{"formula": "AgSnSb", "sg": "F-43m", "xc": "r2SCAN", "unit cell volume [Å³]": 316.0, "number of atoms in the cell": 12}
{"formula": "TiSi2O6", "sg": "C222", "xc": "PBE+U", "unit cell volume (18 atoms) [Å³]": 288.5, "volume per atom [Å³]": 16.03}
{"formula": "TaZr2MoP4", "sg": "Pmm2", "xc": "r2SCAN", "unit cell volume (Z = 1) [Å³]": 135.2}
{"formula": "ThCu2Ba2O6", "sg": "I4/mmm", "xc": "r2SCAN", "unit cell volume [Å³]": 320.8, "number of formula units Z": 2}
{"formula": "B6N5P", "sg": "Cm", "xc": "r2SCAN+D3(BJ)-ATM", "conventional cell volume (Z = 2) [Å³]": 162.7}
{"formula": "ZrCaF6", "sg": "Cmme", "xc": "MS1", "unit-cell volume (Z = 4) [Å³]": 418.6}
{"formula": "VO2", "sg": "Pmn21", "xc": "PBE", "volume of the conventional unit cell [Å³]": 53.64, "number of formula units Z": 2}
{"formula": "Rh3Rb2Se4", "sg": "Fmmm", "xc": "r2SCAN+rVV10", "unit cell volume (36 atoms) [Å³]": 906.8, "volume per atom [Å³]": 25.19}
{"formula": "ReVP2", "sg": "P-3m1", "xc": "HSE06", "unit cell volume [Å³]": 52.76, "number of formula units Z": 1, "volume per atom [Å³]": 13.19}
{"formula": "B2 IrTi", "xc": "r2SCAN+rVV10", "conventional cell volume (Z = 1) [Å³]": 29.77}
{"formula": "CdZn3Pd3Ba3Si2", "sg": "Cm", "xc": "r2SCAN", "cell volume [Å³]": 590.3, "number of atoms in the cell": 24}
{"formula": "NaBO2", "sg": "I-42d", "xc": "r2SCAN", "cell volume V [Å³]": 134.9, "number of atoms in the cell": 16}